DFT results

α-quartz GeO2 (space group P3121), Y on Ge's site next to interstitial H | hybrid DFT (HSE06) (remark: the host may rearrange around Y_Ge–H_i(+2)) | net spin moment (charge +2) 2 μB
LaTa3O9 (space group Pnma), La vacancy, in the growth that favours it most | r2SCAN with HSE06 band edges | formation energy with Fermi level at valence band top (charge +3) 3.33 eV | formation energy with Fermi level at valence band top (charge +1) 4.07 eV | formation energy with Fermi level at valence band top (charge 0) 5.52 eV | formation energy with Fermi level at valence band top (charge -1) 6.24 eV | formation energy with Fermi level at valence band top (charge -3) 8.43 eV